orthorhombic AgAuSn8 in #21 by DFT (PBEsol) => volume of the conventional unit cell 498.2 Å³, number of formula units Z 2, volume per atom 24.91 Å³
monoclinic O7V3 in #14 by r2SCAN+U => unit cell volume (Z = 4) 610.8 Å³
monoclinic C5Hf6N in #12 by PET-OMat-S (machine-learned potential) => cell volume V (24 atoms) 297.5 Å³
hexagonal BN by DFT-LDA => volume of the conventional unit cell (4 atoms) 34.90 Å³
WHfN2 in P-6m2 by DFT (r2SCAN) => cell volume V 43.82 Å³, number of atoms in the cell 4, volume per atom 10.95 Å³
cubic InMg2Sr in #216 by HISS => conventional cell volume 436.5 Å³, number of formula units Z 4
TaCl5 in C2/m by rVV10 => cell volume V 1877 Å³, number of formula units Z 12, volume per atom 26.07 Å³
WVSi4 in I41/amd by DFT (r2SCAN) => unit cell volume (24 atoms) 313.1 Å³